{"formula": "Ni2PdP", "sg": "Cmcm", "xc": "r²SCAN", "ε″ (interband, 3 eV)": 11, "ε″ (interband, 5 eV)": 6.5}
{"formula": "Mg8Pd2Sn", "sg": "C2/m, no. 12", "xc": "r²SCAN", "ε″ (interband, 0.5 eV)": 104, "ε″ (interband, 0.75 eV)": 84, "ε″ (interband, 1 eV)": 58, "ε″ (interband, 1.25 eV)": 43, "ε″ (interband, 1.5 eV)": 35, "ε″ (interband, 2 eV)": 18}
{"formula": "LaAuZn2Al", "sg": "Imm2", "xc": "r²SCAN", "ε″ (interband, 0.5 eV)": 60, "ε″ (interband, 0.75 eV)": 55, "ε″ (interband, 1 eV)": 42, "ε″ (interband, 1.25 eV)": 22, "ε″ (interband, 1.5 eV)": 18, "ε″ (interband, 2 eV)": 15}
{"formula": "Y2Pt4AlSn3", "sg": "P-4m2, no. 115", "xc": "r²SCAN", "ε″ (interband, 3 eV)": 10, "ε″ (interband, 5 eV)": 7.2}
{"formula": "TaPd5", "sg": "Cmmm", "xc": "r²SCAN", "ε″ (interband, 0.5 eV)": 34, "ε″ (interband, 0.75 eV)": 33, "ε″ (interband, 1 eV)": 32, "ε″ (interband, 1.25 eV)": 32, "ε″ (interband, 1.5 eV)": 36, "ε″ (interband, 2 eV)": 36}
{"formula": "BaAg2Ge2", "sg": "I4/mmm, no. 139", "xc": "r²SCAN", "ε″ (interband, 0.5 eV)": 18, "ε″ (interband, 0.75 eV)": 14, "ε″ (interband, 1 eV)": 11, "ε″ (interband, 1.25 eV)": 9.5, "ε″ (interband, 1.5 eV)": 7.9, "ε″ (interband, 2 eV)": 11}
{"formula": "Sr2Cu3ZnGe4", "sg": "P-4m2, no. 115", "xc": "r²SCAN", "ε″ (interband, 3 eV)": 12, "ε″ (interband, 5 eV)": 7.8}
{"formula": "Pt2AuB2", "sg": "I4/mmm", "xc": "r²SCAN", "ε″ (interband, 0.5 eV)": 5.0, "ε″ (interband, 0.75 eV)": 1.6, "ε″ (interband, 1 eV)": 1.5, "ε″ (interband, 1.25 eV)": 3.7, "ε″ (interband, 1.5 eV)": 8.4, "ε″ (interband, 2 eV)": 12}
{"formula": "Hf3In", "sg": "Pm-3m", "xc": "r²SCAN", "ε″ (interband, 0.5 eV)": 54, "ε″ (interband, 0.75 eV)": 55, "ε″ (interband, 1 eV)": 58, "ε″ (interband, 1.25 eV)": 42, "ε″ (interband, 1.5 eV)": 32, "ε″ (interband, 2 eV)": 21}
{"formula": "HfZr5Al3", "sg": "P63/mcm", "xc": "r²SCAN", "ε″ (interband, 3 eV)": 20, "ε″ (interband, 5 eV)": 8.0}
{"formula": "Ca3MgAg", "sg": "P21/m, no. 11", "xc": "r²SCAN", "ε″ (interband, 3 eV)": 2.1, "ε″ (interband, 5 eV)": 3.1}
{"formula": "Pd8Al2Sb", "sg": "C2/m, no. 12", "xc": "r²SCAN", "ε″ (interband, 3 eV)": 9.4, "ε″ (interband, 5 eV)": 5.9}
{"formula": "MgRh2Zn8", "sg": "C2/m, no. 12", "xc": "r²SCAN", "ε″ (interband, 0.5 eV)": 76, "ε″ (interband, 0.75 eV)": 57, "ε″ (interband, 1 eV)": 45, "ε″ (interband, 1.25 eV)": 32, "ε″ (interband, 1.5 eV)": 23, "ε″ (interband, 2 eV)": 17}
{"formula": "HfTiIrCu", "sg": "F-43m, no. 216", "xc": "r²SCAN", "ε″ (interband, 3 eV)": 8.1, "ε″ (interband, 5 eV)": 16}
{"formula": "FeCoAlSi", "sg": "Pmmm", "xc": "r²SCAN", "ε″ (interband, 3 eV)": 13, "ε″ (interband, 5 eV)": 6.6}
{"formula": "Ba2Ga2Sn3", "sg": "C2/m, no. 12", "xc": "r²SCAN", "ε″ (interband, 0.5 eV)": 22, "ε″ (interband, 0.75 eV)": 24, "ε″ (interband, 1 eV)": 22, "ε″ (interband, 1.25 eV)": 25, "ε″ (interband, 1.5 eV)": 23, "ε″ (interband, 2 eV)": 25}
{"formula": "YFe3Ga2", "sg": "P6/mmm, no. 191", "xc": "r²SCAN", "ε″ (interband, 3 eV)": 12, "ε″ (interband, 5 eV)": 7.7}
{"formula": "ScHfPd2", "sg": "Fm-3m", "xc": "r²SCAN", "ε″ (interband, 0.5 eV)": 22, "ε″ (interband, 0.75 eV)": 14, "ε″ (interband, 1 eV)": 11, "ε″ (interband, 1.25 eV)": 12, "ε″ (interband, 1.5 eV)": 8.7, "ε″ (interband, 2 eV)": 6.0}
{"formula": "TaNb2W", "sg": "P2/m, no. 10", "xc": "r²SCAN", "ε″ (interband, 0.5 eV)": 73, "ε″ (interband, 0.75 eV)": 29, "ε″ (interband, 1 eV)": 14, "ε″ (interband, 1.25 eV)": 12, "ε″ (interband, 1.5 eV)": 15, "ε″ (interband, 2 eV)": 20}
{"formula": "Y2MgS3", "sg": "I4/mmm, no. 139", "xc": "r²SCAN", "ε″ (interband, 0.5 eV)": 2.6, "ε″ (interband, 0.75 eV)": 22, "ε″ (interband, 1 eV)": 14, "ε″ (interband, 1.25 eV)": 6.7, "ε″ (interband, 1.5 eV)": 2.2, "ε″ (interband, 2 eV)": 3.1}
{"formula": "TiV2Re3", "sg": "P4/mmm, no. 123", "xc": "r²SCAN", "ε″ (interband, 0.5 eV)": 24, "ε″ (interband, 0.75 eV)": 18, "ε″ (interband, 1 eV)": 32, "ε″ (interband, 1.25 eV)": 42, "ε″ (interband, 1.5 eV)": 37, "ε″ (interband, 2 eV)": 24}
{"formula": "Pd8In2Sn", "sg": "Immm, no. 71", "xc": "r²SCAN", "ε″ (interband, 3 eV)": 8.7, "ε″ (interband, 5 eV)": 5.3}
{"formula": "YSc3Ni2", "sg": "C2/m, no. 12", "xc": "r²SCAN", "ε″ (interband, 0.5 eV)": 59, "ε″ (interband, 0.75 eV)": 48, "ε″ (interband, 1 eV)": 41, "ε″ (interband, 1.25 eV)": 28, "ε″ (interband, 1.5 eV)": 19, "ε″ (interband, 2 eV)": 15}
{"formula": "CaRu2GeAs", "sg": "I4mm, no. 107", "xc": "r²SCAN", "ε″ (interband, 0.5 eV)": 20, "ε″ (interband, 0.75 eV)": 15, "ε″ (interband, 1 eV)": 16, "ε″ (interband, 1.25 eV)": 14, "ε″ (interband, 1.5 eV)": 12, "ε″ (interband, 2 eV)": 17}
{"formula": "CoTiSe4", "sg": "P2/m, no. 10", "xc": "r2SCAN+rVV10", "ε″ (interband, 3 eV)": 10, "ε″ (interband, 5 eV)": 5.9}
{"formula": "Ta4SiC2P", "sg": "P-6m2, no. 187", "xc": "r²SCAN", "ε″ (interband, 3 eV)": 16, "ε″ (interband, 5 eV)": 10}
{"formula": "CaLaMgGa", "sg": "F-43m, no. 216", "xc": "r²SCAN", "ε″ (interband, 3 eV)": 5.7, "ε″ (interband, 5 eV)": 4.9}
{"formula": "LaIr5", "sg": "P6/mmm", "xc": "r²SCAN", "ε″ (interband, 3 eV)": 15, "ε″ (interband, 5 eV)": 8.7}
{"formula": "Ti3Rh5", "sg": "Pbam", "xc": "r²SCAN", "ε″ (interband, 3 eV)": 30, "ε″ (interband, 5 eV)": 11}
{"formula": "V3W", "sg": "Fm-3m, no. 225", "xc": "r²SCAN", "ε″ (interband, 3 eV)": 21, "ε″ (interband, 5 eV)": 15}
{"formula": "Ca4AuInN2", "sg": "Amm2, no. 38", "xc": "r²SCAN", "ε″ (interband, 3 eV)": 6.9, "ε″ (interband, 5 eV)": 3.8}
{"formula": "cubic perovskite BaNbO3", "xc": "r²SCAN", "ε″ (interband, 0.5 eV)": 1.2, "ε″ (interband, 0.75 eV)": 0.34, "ε″ (interband, 1 eV)": 0.14, "ε″ (interband, 1.25 eV)": 0.06, "ε″ (interband, 1.5 eV)": 0.02, "ε″ (interband, 2 eV)": 0.00}